Simulation summary

* C$_{22}$H$_{18}$CuLu$_2$N$_2$O$_{18}$ in #2: r2SCAN+rVV10 M$_{tot}$ (monolayer) 1 μB per formula unit, geometric thickness of one layer (without vdW radii) 8.38 angstrom, bulk interlayer spacing 7.20 angstrom, minimum interatomic separation between neighbouring layers 2.27 angstrom
* Co$_2$MnTe$_6$ in #12: r2SCAN+rVV10 M$_{tot}$ (monolayer) 2.82 μB per formula unit, geometric thickness of one layer (without vdW radii) 3.20 angstrom, bulk interlayer spacing 6.12 angstrom, minimum interatomic separation between neighbouring layers 3.80 angstrom